DFT results

tetragonal Ta$_{2}$WFe (No. 123) by LDA => K$_{MCA}$ (> 0 for an easy axis) 1.187 MJ/m³, orbital moment m$_{orb}$ of the most strongly magnetic element 0.055 μ_B, Poisson's ratio from the Hill-averaged bulk and shear moduli 0.357, aggregate compressional wave velocity V$_{P}$ 4.721 km s⁻¹, shear sound speed (polycrystalline) 2.227 km s⁻¹, Debye temperature Θ$_{D}$ from the average sound velocity 303.3 K